Computed values

RhSi [P2_1/c] by PBEsol => volume of the conventional unit cell (8 atoms) 103.8 Å³
LaAg2In [Fm-3m] by PBE => volume of the conventional unit cell 381.0 Å³, number of atoms in the cell 16, volume per atom 23.81 Å³
MgY3La4 [P4/mmm] by r2SCAN => volume of the conventional unit cell (Z = 1) 280.4 Å³, volume per atom 35.05 Å³
GaZnCa [P6_3/mmc] by r2SCAN => volume of the conventional unit cell (Z = 4) 253.3 Å³, volume per atom 21.11 Å³